Calculated properties

According to non-SCC DFTB (tight binding), monoclinic O2 Si1 [P21/c] has a conventional cell volume of 319.3 Å³ and a number of formula units Z of 8.
According to PET-OMAD-S (machine-learned potential), orthorhombic As1 Nb6 P3 Sc2 [Amm2] has a conventional cell volume of 394.4 Å³, a number of formula units Z of 2 and a volume per atom of 16.43 Å³.
At the DFT (r2SCAN) level, Hf5TaC6 [C2/m] shows a unit cell volume (24 atoms) of 293.1 Å³ and a volume per atom of 12.21 Å³.
At the GFN1-xTB (tight binding) level, monoclinic N8 Si5 Zr1 [Pm] shows a cell volume V of 168.2 Å³ and a number of atoms in the cell of 14.
At the PET-OMAD-S (machine-learned potential) level, Ag2In3Al3 [R32] shows a volume of the unit cell (hexagonal axes, 24 atoms) of 479.8 Å³ and a volume per atom of 19.99 Å³.
At the rev-vdW-DF2 level, monoclinic Co1 I3 [C2/m] shows a cell volume of 487.0 Å³ and a number of formula units Z of 4.
At the DFT-PBEsol level, orthorhombic Na1 O4 Ti2 [Imm2] shows a conventional cell volume of 168.1 Å³, a number of atoms in the cell of 14 and a volume per atom of 12.01 Å³.
According to BLYP, cubic Au1 Ge1 Ni2 [Fm-3m] has a conventional cell volume (16 atoms) of 235.0 Å³ and a volume per atom of 14.69 Å³.
At the MACE-MPA-0 (machine-learned potential) level, tetragonal Bi1 In2 P1 [I-42d] shows a unit cell volume of 517.7 Å³ and a number of formula units Z of 4.
According to MACE-MPA-0 (machine-learned potential), rhombohedral Ce2 O6 Pb1 Sr1 [R3] has a conventional cell volume (hexagonal axes) of 501.7 Å³ and a number of atoms in the cell of 30.
At the r2SCAN+U level, monoclinic As2 Fe1 O7 [C2] shows a cell volume of 244.8 Å³ and a number of atoms in the cell of 20.
According to SCAN+rVV10, In2AlP2Sb [P3m1] has a unit cell volume of 158.2 Å³ and a number of formula units Z of 1.
According to PBEsol+U, cubic Co1 O6 Sr2 U1 [Fm-3m] has a volume of the conventional unit cell of 549.7 Å³ and a number of atoms in the cell of 40.
At the r2SCAN+U level, orthorhombic Cr1 Mn1 O8 Sb2 [Cmmm] shows a unit cell volume of 264.7 Å³ and a number of formula units Z of 2.
At the DFT (r2SCAN) level, hexagonal Ge2 H1 N3 [P63/m] shows a cell volume V (36 atoms) of 526.3 Å³.
At the MACE-MPA-0 (machine-learned potential) level, CaNb2O6 [C2/m] shows a cell volume (Z = 2) of 258.9 Å³.
According to DFT (r2SCAN), cubic Cl3 Sc3 Si1 [I4132] has a volume of the unit cell of 1191 Å³ and a number of atoms in the cell of 56.
According to r2SCAN0, tetragonal Ce1 K2 O8 P2 [I41/amd] has a unit cell volume (52 atoms) of 814.3 Å³.
According to MACE-MPA-0 (machine-learned potential), orthorhombic O3 Sn1 Zn1 [Pca21] has a volume of the conventional unit cell (Z = 4) of 230.7 Å³.
At the PET-OMAD-S (machine-learned potential) level, tetragonal Ag1 Ga4 La1 Mg1 [P4/mmm] shows a cell volume V (7 atoms) of 143.7 Å³.
According to DFT (r2SCAN), triclinic Cl3 Gd2 N1 [P-1] has a unit cell volume of 577.0 Å³, a number of atoms in the cell of 24 and a volume per atom of 24.04 Å³.
At the DFT (r2SCAN) level, K2MgO2 [Ibam] shows a conventional cell volume of 336.8 Å³ and a number of atoms in the cell of 20.
According to DFT-PBE, tetragonal Al1 Cu2 Ga1 Se4 [I-4] has a volume of the unit cell of 359.8 Å³ and a number of formula units Z of 2.
At the DFT (r2SCAN) level, tetragonal Cd1 Cu1 Se2 Tl1 [I-4m2] shows a unit-cell volume (10 atoms) of 244.8 Å³.